Simulation summary

Calculations on alpha-Cs2MoO4 [#62] with DFT (r2SCAN) yield a dimensionless Fröhlich hole–phonon coupling constant of 22.2 and a mean LO phonon frequency ωLO of 23 meV.